| crystal | symmetry | case | theory | remark | result |
|---|---|---|---|---|---|
| AgCa2BaF8 | P-1 | - | DFT-r2SCAN | without LO-TO splitting | highest optical phonon frequency at Γ 438 1/cm |
| Ra2La2MgTi3O12 | R-3m | - | DFT-HSE06 | - | computed lowest direct bandgap 3.92 eV; computed band gap with SOC 3.76 eV; computed smallest same-k valence-to-conduction gap with SOC 3.76 eV |
| K4O5N2 | Ccce | - | DFT-HSE06 | - | computed lowest direct bandgap 1.48 eV; computed band gap with SOC 1.48 eV; computed smallest same-k valence-to-conduction gap with SOC 1.48 eV |
| MoTiN2 | Pmmn | (101) facet | DFT-r2SCAN | - | work function 3.5 eV |
| Ni10ZrSc | Pmmm | - | DFT-r2SCAN | - | μ_0M_s 0.27 T; spin polarization ratio at the Fermi level -44 % |
| CO2 | Pbcn | - | B1WC | - | computed minimum direct band gap 8.311 eV |
| ZnAg3Y2 | Pmm2 | - | DFT-r2SCAN | - | resistivity–mean free path product along the worst axis 16.0 ×10⁻¹⁶ Ω m² |
| ordered Ba0.5Sr0.5Ga0.5Al0.5 | Amm2 | - | DFT-r2SCAN | metallic, and in good metals electrons carry most of the heat | ratio of bulk to shear moduli (K/G) 2.00; longitudinal speed of sound 3.29 km/s; transverse sound velocity 1.80 km/s; average sound velocity 2.01 km/s; θ_Debye 183 K; κ_min 0.36 W/mK |
| GaCd2AgSe4 | I-42m | Cd-site Tm | r2SCAN+rVV10 with HSE06 band edges | 4f levels left out | E(1+/0) - E_VBM 1.43 eV; E_CBM - E(1+/0) 0.01 eV |
| Rb3Sc2TiTe6 | C2/m | - | r2SCAN+rVV10 | - | principal component of the electric field gradient at the scandium site -0.179 ×10²¹ V/m²; EFG asymmetry parameter η at the Sc site 0.69; Sc NQCC (absolute value) 0.951 MHz; highest nuclear quadrupole resonance frequency of scandium 0.193 MHz; principal component of the electric field gradient at the titanium site 7.20 ×10²¹ V/m²; EFG asymmetry parameter η at the Ti site 0.29 |
| C12H10ClNO2Ru | P-1 | - | r2SCAN+rVV10 shifted to the HSE06 gap | - | lowest photon energy with direct absorption coefficient α_dir ≥ 1 μm⁻¹ 3.58 eV; computed offset of the absorption onset above the band gap 0.09 eV; lowest photon energy with direct absorption coefficient α_dir ≥ 10 μm⁻¹ 3.80 eV; α_dir(589 nm) 0.00 per μm; η_max of an ideal 0.5 μm thick solar cell (direct transitions only) 0.9 % |
| Cr2O5 | Pmmn | - | r2SCAN+U+rVV10 | - | electron effective mass parallel to the layers 4.4 m₀; DOS effective mass md* of the conduction band 10 m₀; effective DOS Nc (T = 300 K) 7.9e+20 cm⁻³; gap to the next-higher conduction band in the same spin channel 0.00 eV; effective hole mass 11 m₀; in-plane hole effective mass 7.1 m₀ |
| Hg4SiSe6 | Cc | - | r2SCAN+rVV10 | - | minimum silicon–selenium bond distance d_min 2.25 Å; minimum mercury–selenium bond distance d_min 2.60 Å |
| MgFeInO4 | Imma | at 300 K | r2SCAN+U | - | frequency at 50% cumulative lattice thermal conductivity 65 1/cm; frequency at 90% cumulative lattice thermal conductivity 172 1/cm |
| LiNbO3-type ZnGeO3 | R3c | - | DFT-r2SCAN | - | theoretical density 6.52 g/cm³; energy relative to competing phases 81 meV atom⁻¹; cohesive energy Ec 4.47 eV per atom |
| Pt3MnY2Si4 | P-4m2 | - | SevenNet-0 (machine-learned potential) | - | K0 129 GPa |